Compound, Space group, System, Theory, Remark, Result
trigonal MgCa2BaSi2O8, "P-3, trigonal", missing barium atom, r2SCAN with HSE06 band edges, further charges may be stable, "0–0 transition energy for electron capture starting from charge state -1 5.11 eV; reorganization energy for electron capture by the q = -1 defect 1.53 eV; ⟨ħω⟩ (e⁻ capture, initial q = -1) 66 meV; lower bound on the electron–phonon coupling strength (Huang–Rhys S) for electron capture at defect charge -1 23.0; classical activation energy for non-radiative electron capture by a centre of charge -1 2.09 eV; vertical emission energy for radiative electron capture by the -1 state 3.58 eV"
Ag12Au3In, P4/mmm, -, DFT (r2SCAN), -, interband contribution to ε2 at 3 eV 2.3; interband contribution to ε2 at 5 eV 4.0
SrLaPt2In4, Amm2, -, DFT (r2SCAN), -, single-crystal elastic constant C11 98.4 GPa; single-crystal elastic constant C12 76.7 GPa; single-crystal elastic constant C13 46.8 GPa; single-crystal elastic constant C22 129 GPa; single-crystal elastic constant C23 59.1 GPa; single-crystal elastic constant C33 84.4 GPa
tetragonal Sc2Sr3O6, "I4/mmm, tetragonal", "zirconium substitutional on scandium, optimal growth conditions for forming the defect", r2SCAN with HSE06 band edges, further charges may be stable, formation energy at the VBM for charge state +1 -3.37 eV
cubic Y4Te3, "I-43d, cubic", -, r2SCAN+rVV10, -, lightness in the CIE L*a*b* color space 75; color coordinate a* 1; CIE 1976 b* coordinate 7; C* (CIELAB color) 8
monoclinic Y6AsPSe4, "C2/m, monoclinic", -, DFT (PBEsol), -, calculated electronic band gap 0.0 eV
tetragonal MoSnGaO6, "P42nm, tetragonal", temp. 600 K, r2SCAN+U, -, phonon frequency below which 50% of the heat is carried for a grain size of 100 nm 106 1/cm; phonon frequency below which 90% of the heat is carried for a grain size of 100 nm 263 1/cm
BaHfN2, P4/nmm, -, DFT (PBEsol), -, ΔHf -1.4 eV/atom